We ran r2SCAN+rVV10 on Au₃F₈ (space group P2₁/c) (at T = 300 K) and found that its intragrain lattice thermal conductivity along a for a grain size of 100 nm is 0.86 W/(m K), its b-axis lattice thermal conductivity of a single 100 nm grain is 1.8 W/(m K) and its c-axis lattice thermal conductivity of a single 100 nm grain is 1.2 W/(m K).
When Ba3Te2O9 (space group P63/mmc) (at 600 K) is calculated with r2SCAN meta-GGA, the intragrain lattice thermal conductivity along a for a grain size of 100 nm is 1.1 W/(m K), the b-axis lattice thermal conductivity of a single 100 nm grain is 1.1 W/(m K) and the c-axis lattice thermal conductivity of a single 100 nm grain is 1.2 W/(m K).
We ran r2SCAN meta-GGA on MgP₄ (space group P2₁/c) (at T = 600 K) and found that its intragrain lattice thermal conductivity along a for a grain size of 100 nm is 2.3 W/(m K), its b-axis lattice thermal conductivity of a single 100 nm grain is 3.0 W/(m K) and its c-axis lattice thermal conductivity of a single 100 nm grain is 3.0 W/(m K).
When olivine-type Mg₂GeS₄ (at T = 600 K) is calculated with r2SCAN meta-GGA, the intragrain lattice thermal conductivity along a for a grain size of 100 nm is 1.3 W/(m K), the b-axis lattice thermal conductivity of a single 100 nm grain is 1.8 W/(m K) and the c-axis lattice thermal conductivity of a single 100 nm grain is 2.2 W/(m K).
When BaMg2Sb2 (space group P-3m1) (at 300 K) is calculated with r2SCAN+rVV10, the intragrain lattice thermal conductivity along a for a grain size of 100 nm is 4.8 W/(m K), the b-axis lattice thermal conductivity of a single 100 nm grain is 4.8 W/(m K) and the c-axis lattice thermal conductivity of a single 100 nm grain is 4.5 W/(m K).
When BiGeSbO₆ (space group P3̄1c) (at T = 600 K) is calculated with r2SCAN meta-GGA, the intragrain lattice thermal conductivity along a for a grain size of 100 nm is 3.1 W/(m K), the b-axis lattice thermal conductivity of a single 100 nm grain is 3.1 W/(m K) and the c-axis lattice thermal conductivity of a single 100 nm grain is 2.3 W/(m K).
We ran r2SCAN+U on Ga₂AlCrO₆ (space group R3) (at T = 600 K) and found that its intragrain lattice thermal conductivity along a for a grain size of 100 nm is 4.9 W/(m K), its b-axis lattice thermal conductivity of a single 100 nm grain is 4.9 W/(m K) and its c-axis lattice thermal conductivity of a single 100 nm grain is 5.2 W/(m K).
We ran r2SCAN meta-GGA on SrAlIO₆ (space group P3̄1c) (at T = 300 K) and found that its intragrain lattice thermal conductivity along a for a grain size of 100 nm is 7.2 W/(m K), its b-axis lattice thermal conductivity of a single 100 nm grain is 7.2 W/(m K) and its c-axis lattice thermal conductivity of a single 100 nm grain is 3.4 W/(m K).
We ran r2SCAN meta-GGA on BiScIn₂O₆ (space group R3) (at T = 600 K) and found that its intragrain lattice thermal conductivity along a for a grain size of 100 nm is 1.9 W/(m K), its b-axis lattice thermal conductivity of a single 100 nm grain is 1.9 W/(m K) and its c-axis lattice thermal conductivity of a single 100 nm grain is 1.8 W/(m K).
We ran r2SCAN meta-GGA on ZrS₂ (space group P2₁/m) (at T = 600 K) and found that its intragrain lattice thermal conductivity along a for a grain size of 100 nm is 2.3 W/(m K), its b-axis lattice thermal conductivity of a single 100 nm grain is 3.7 W/(m K) and its c-axis lattice thermal conductivity of a single 100 nm grain is 4.0 W/(m K).
We ran r2SCAN meta-GGA on KPt2S3 (space group R-3m) (at 300 K) and found that its intragrain lattice thermal conductivity along a for a grain size of 100 nm is 3.2 W/(m K), its b-axis lattice thermal conductivity of a single 100 nm grain is 3.2 W/(m K) and its c-axis lattice thermal conductivity of a single 100 nm grain is 0.49 W/(m K).
When CaCu(SeO3)2 (space group C2/c) (at 300 K) is calculated with r2SCAN meta-GGA, the intragrain lattice thermal conductivity along a for a grain size of 100 nm is 1.9 W/(m K), the b-axis lattice thermal conductivity of a single 100 nm grain is 3.7 W/(m K) and the c-axis lattice thermal conductivity of a single 100 nm grain is 2.5 W/(m K).
We ran r2SCAN meta-GGA on K3VO(CO3)(O2)2 (space group Cm) (at 300 K) and found that its intragrain lattice thermal conductivity along a for a grain size of 100 nm is 0.69 W/(m K), its b-axis lattice thermal conductivity of a single 100 nm grain is 0.81 W/(m K) and its c-axis lattice thermal conductivity of a single 100 nm grain is 0.87 W/(m K).
We ran r2SCAN+rVV10 on AgGa₅Se₈ (space group P4̄2m) (at T = 600 K) and found that its intragrain lattice thermal conductivity along a for a grain size of 100 nm is 1.4 W/(m K), its b-axis lattice thermal conductivity of a single 100 nm grain is 1.4 W/(m K) and its c-axis lattice thermal conductivity of a single 100 nm grain is 0.33 W/(m K).
We ran r2SCAN meta-GGA on Sm₂SCl₄ (space group C2/c) (at T = 300 K) and found that its intragrain lattice thermal conductivity along a for a grain size of 100 nm is 0.80 W/(m K), its b-axis lattice thermal conductivity of a single 100 nm grain is 0.81 W/(m K) and its c-axis lattice thermal conductivity of a single 100 nm grain is 1.2 W/(m K).
We ran r2SCAN+rVV10 on K₂CuAs (space group Cmcm) (at T = 300 K) and found that its intragrain lattice thermal conductivity along a for a grain size of 100 nm is 1.3 W/(m K), its b-axis lattice thermal conductivity of a single 100 nm grain is 1.0 W/(m K) and its c-axis lattice thermal conductivity of a single 100 nm grain is 1.2 W/(m K).
When Sr4TeSe3 (space group P2/c) (at 600 K) is calculated with r2SCAN+rVV10, the intragrain lattice thermal conductivity along a for a grain size of 100 nm is 2.4 W/(m K), the b-axis lattice thermal conductivity of a single 100 nm grain is 2.2 W/(m K) and the c-axis lattice thermal conductivity of a single 100 nm grain is 2.4 W/(m K).